Task: estimate the HSE06 hybrid DFT result for the Ti(2p3/2) photoemission peak of tetragonal BaSrTi2O6 (I4mm).
Answer: core-level-to-VBM binding energy difference 455.52 eV

Q: What does HSE06 hybrid DFT give for the Se(3d5/2) photoemission peak of monoclinic Cu2Ga2SeS3 (C2)?
A: The core-level-to-VBM binding energy difference is 53.33 eV.

Task: estimate the HSE06 hybrid DFT result for the Y 3d5/2 core level of Y3SbO7 (Cmcm).
Answer: core-level-to-VBM binding energy difference 153.54 eV

Task: estimate the HSE06 hybrid DFT result for the Zr(3d5/2) photoemission peak of triclinic Gd4Zr3O12 (P-1).
Answer: core-level-to-VBM binding energy difference 177.77 eV